## Zn<sub>2</sub>Ba<sub>3</sub>P<sub>4</sub> (C2/m), at 300 K
r2SCAN+rVV10 results
phononic part of the thermal conductivity for heat flow along the crystallographic a axis: 2.2 W m-1 K-1
phonon thermal conductivity along b: 2.8 W m-1 K-1
phonon thermal conductivity parallel to c: 2.0 W m-1 K-1